Calculated properties

## NaBeAs in P63/mmc, holes
HSE06 with spin–orbit coupling results
maximum S²σ/τ at 300 K for abs(S) ≥ 100 μV/K: 6.8 ×10¹⁰ W/(m K² s)
maximum S²σ/τ at 600 K for abs(S) ≥ 100 μV/K: 30 ×10¹⁰ W/(m K² s)

## NaBr(100) (Fm-3m) deposited on LaOBr(001) (P4/nmm)
r2SCAN+rVV10 with HSE06 band edges results
valence band offset ΔE_v (positive if lower in the substrate): 0.390 eV
conduction band offset ΔE_c (positive if lower in the substrate): 0.703 eV